| compound | space group | functional | result |
|---|---|---|---|
| RhAl6Si2 (rhodium aluminum silicide) | P-62m, no. 189 | r2SCAN meta-GGA | Im ε_inter at ħω = 0.5 eV 35; Im ε_inter at ħω = 0.75 eV 44; Im ε_inter at ħω = 1 eV 28; Im ε_inter at ħω = 1.25 eV 26; Im ε_inter at ħω = 1.5 eV 33; Im ε_inter at ħω = 2 eV 47 |
| Y-Sc-Ni compound YScNi2 | Fm-3m, no. 225 | r2SCAN meta-GGA | Im ε_inter at ħω = 3 eV 11; Im ε_inter at ħω = 5 eV 6.9 |
| La2Pd4Zn3 | Cmce | r2SCAN meta-GGA | Im ε_inter at ħω = 3 eV 13; Im ε_inter at ħω = 5 eV 7.3 |
| La6Ge2SbSe3 | C2/m | r2SCAN+rVV10 | Im ε_inter at ħω = 0.5 eV 0.76; Im ε_inter at ħω = 0.75 eV 2.9; Im ε_inter at ħω = 1 eV 6.8; Im ε_inter at ħω = 1.25 eV 8.8; Im ε_inter at ħω = 1.5 eV 9.2; Im ε_inter at ħω = 2 eV 7.0 |